1. Ba2TeSe in Pmmn, orthorhombic, holes in the valence band: HSE06 with spin–orbit coupling maximum S²σ/τ at room temperature for abs(S) ≥ 100 μV/K 8.1 ×10¹⁰ W/(m K² s)